Calculated properties

Formula; Symmetry; Case; Theory; Remark; Result
monoclinic Pt2SnS6; C2/m, monoclinic; interstitial platinum (Pt_{i}); HSE06 hybrid DFT; further charges may be stable; "transition level above valence band (+1/0) 1.15 eV; transition level below conduction band (+1/0) 0.78 eV"
orthorhombic LuThPt2; Amm2, orthorhombic; -; r2SCAN meta-GGA; -; states at Fermi level with spin-orbit coupling 0.70 per eV per atom
NiCo6Ge; P-6m2; +1.5% biaxial strain in the (0001) plane; LDA (VWN); -; magnetic moment 1.12 μB per atom
glassy 77.3SiO2-22.7Ta2O5 (mol%); -; -; a learned potential; -; "density 3.945 g/cm³; number density 63.287 atoms/nm³; mean coordination of the cations 4.446"